DFT results

When Ir4Co [I4/m] is calculated with r²SCAN, the conventional cell volume is 136.5 Å³, the number of formula units Z is 2 and the volume per atom is 13.65 Å³.
We ran r²SCAN on GaZnLiN2 [P63mc] and found that its cell volume (Z = 2) is 109.0 Å³.
We ran r2SCAN+rVV10 on CuRhMg2Ba4 [P-6m2] and found that its unit cell volume is 320.0 Å³ and its number of atoms in the cell is 8.
We ran r2SCAN+rVV10 on C14H18N2OS [P-1] and found that its cell volume V is 681.8 Å³ and its number of formula units Z is 2.
When RbPCl6 [C2/m] is calculated with r²SCAN, the volume of the conventional unit cell is 460.8 Å³, the number of atoms in the cell is 16 and the volume per atom is 28.80 Å³.
We ran r²SCAN on Rh2BeSiO6 [P-6m2] and found that its cell volume is 93.80 Å³, its number of atoms in the cell is 10 and its volume per atom is 9.380 Å³.
When rock-salt scandium monosulfide is calculated with GGA-PBEsol, the unit cell volume (8 atoms) is 136.2 Å³.
When TaScSr2O6 [P4/mmm] is calculated with SevenNet-0+D3(BJ) (machine-learned potential), the unit cell volume (10 atoms) is 134.0 Å³.
We ran r2SCAN+rVV10 on GaNaTe2 [I4/mcm] and found that its unit-cell volume (Z = 4) is 452.6 Å³.
When CaMn2Bi2 [P-3m1] is calculated with GGA-PBEsol (remark: not the ground state; doubtful), the volume of the conventional unit cell is 132.3 Å³ and the number of formula units Z is 1.
When Cd5SSe3Te [Imm2] is calculated with r2SCAN+rVV10, the unit cell volume is 576.9 Å³ and the number of formula units Z is 2.
We ran r2SCAN+U on gamma-lithium iron(III) oxide and found that its conventional cell volume (Z = 4) is 143.2 Å³ and its volume per atom is 8.950 Å³.
We ran GGA-PBEsol on LaNiGe2Sn [I4mm] and found that its unit cell volume (10 atoms) is 200.4 Å³ and its volume per atom is 20.04 Å³.
We ran HSE06+D3 on Ga3Rh [P42/mnm] and found that its cell volume is 264.8 Å³ and its number of atoms in the cell is 16.
When CuGeO3 [P21/c] is calculated with r2SCAN+U+rVV10, the conventional cell volume is 202.8 Å³ and the number of atoms in the cell is 20.
We ran r2SCAN+rVV10 on Zn2SiGeP3Sb [P1] and found that its cell volume is 168.6 Å³ and its number of formula units Z is 1.